First-principles data

At the r2SCAN level, ScMnSi (P4/nmm) shows a number of electrons in occupied 3d states per Sc atom of 1.9, an occupied Sc 3d band center relative to the Fermi level of -1.91 eV, a number of electrons in occupied 3d states per Mn atom of 5.7, an occupied Mn 3d band center relative to the Fermi level of -3.10 eV, a number of electrons in occupied 3p states per Si atom of 3.5 and an occupied Si 3p band center relative to the Fermi level of -3.01 eV. According to r2SCAN, RaSr2OsO6(O2) (#10) has a number of electrons in occupied 5d states per Os atom of 4.6, an Os 5d-band center vs. VBM (occupied states) of -6.37 eV, a number of electrons in occupied 2p states per O atom of 4.8 and an O 2p-band center vs. VBM (occupied states) of -2.96 eV. According to r2SCAN, La2Ir4Ga3Ge (#115) has a number of electrons in occupied 5d states per La atom of 2.0, an occupied La 5d band center relative to the Fermi level of -2.99 eV, a number of electrons in occupied 4f states per La atom of 0.2, an occupied La 4f band center relative to the Fermi level of -1.97 eV, a number of electrons in occupied 5d states per Ir atom of 8.1 and an occupied Ir 5d band center relative to the Fermi level of -2.66 eV. According to r2SCAN, HfMoGa (#74) has a number of electrons in occupied 4p states per Ga atom of 2.3 and an occupied Ga 4p band center relative to the Fermi level of -3.33 eV. At the r2SCAN level, La3Co4Sn4 (#12) shows a number of electrons in occupied 5s states per Sn atom of 1.4, an occupied Sn 5s band center relative to the Fermi level of -7.67 eV, a number of electrons in occupied 5p states per Sn atom of 3.1 and an occupied Sn 5p band center relative to the Fermi level of -2.42 eV. At the r2SCAN level, Zr2Mo3Ir (P63/mmc) shows a number of electrons in occupied 4d states per Zr atom of 2.9, an occupied Zr 4d band center relative to the Fermi level of -2.09 eV, a number of electrons in occupied 4d states per Mo atom of 5.3, an occupied Mo 4d band center relative to the Fermi level of -2.50 eV, a number of electrons in occupied 5d states per Ir atom of 7.8 and an occupied Ir 5d band center relative to the Fermi level of -3.37 eV. According to r2SCAN+rVV10, RbHgInI4 (#12) has a number of electrons in occupied 4p states per Rb atom of 6.0, a Rb 4p-band center vs. VBM (occupied states) of -10.82 eV, a number of electrons in occupied 5d states per Hg atom of 10, a Hg 5d-band center vs. VBM (occupied states) of -4.69 eV, a number of electrons in occupied 5s states per In atom of 1.1 and an In 5s-band center vs. VBM (occupied states) of -6.47 eV. At the r2SCAN level, RaH2SiP4O14 (#2) shows a number of electrons in occupied 1s states per H atom of 0.4, a H 1s-band center vs. VBM (occupied states) of -7.53 eV, a number of electrons in occupied 3p states per Si atom of 1.0, a Si 3p-band center vs. VBM (occupied states) of -6.92 eV, a number of electrons in occupied 3p states per P atom of 1.1 and a P 3p-band center vs. VBM (occupied states) of -5.46 eV. According to r2SCAN, PdPt2AuO6 (#65) has a number of electrons in occupied 4d states per Pd atom of 8.5, an occupied Pd 4d band center relative to the Fermi level of -2.67 eV, a number of electrons in occupied 5d states per Pt atom of 7.7, an occupied Pt 5d band center relative to the Fermi level of -4.47 eV, a number of electrons in occupied 5d states per Au atom of 9.3 and an occupied Au 5d band center relative to the Fermi level of -2.99 eV. At the r2SCAN level, Li2Sn5 (#127) shows a number of electrons in occupied 5s states per Sn atom of 1.5, an occupied Sn 5s band center relative to the Fermi level of -7.02 eV, a number of electrons in occupied 5p states per Sn atom of 2.7 and an occupied Sn 5p band center relative to the Fermi level of -2.96 eV. At the r2SCAN+rVV10 level, La6Ru2PtCl3 (C2/m) shows a number of electrons in occupied 5d states per La atom of 2.0, an occupied La 5d band center relative to the Fermi level of -2.07 eV, a number of electrons in occupied 4f states per La atom of 0.2, an occupied La 4f band center relative to the Fermi level of -2.02 eV, a number of electrons in occupied 4d states per Ru atom of 7.4 and an occupied Ru 4d band center relative to the Fermi level of -1.91 eV. At the r2SCAN level, Ni3Rh2 (#166) shows a number of electrons in occupied 3d states per Ni atom of 8.7, an occupied Ni 3d band center relative to the Fermi level of -2.25 eV, a number of electrons in occupied 4d states per Rh atom of 8.3 and an occupied Rh 4d band center relative to the Fermi level of -3.12 eV. At the r2SCAN level, Dy2Al3Ge4 (#64) shows a number of electrons in occupied 5d states per Dy atom of 2.2, an occupied Dy 5d band center relative to the Fermi level of -3.39 eV, a number of electrons in occupied 3p states per Al atom of 1.9, an occupied Al 3p band center relative to the Fermi level of -5.39 eV, a number of electrons in occupied 4s states per Ge atom of 1.3 and an occupied Ge 4s band center relative to the Fermi level of -8.94 eV. At the r2SCAN level, BaCa2Ga2Al2 (#166) shows a number of electrons in occupied 3p states per Al atom of 2.6 and an occupied Al 3p band center relative to the Fermi level of -2.40 eV. According to r2SCAN+rVV10, C12H19NO4 (P21) has a number of electrons in occupied 2p states per N atom of 3.5 and a N 2p-band center vs. VBM (occupied states) of -6.83 eV. At the r2SCAN level, Mo2Cr4Al3C3 (#15) shows a number of electrons in occupied 2p states per C atom of 3.2 and an occupied C 2p band center relative to the Fermi level of -5.27 eV.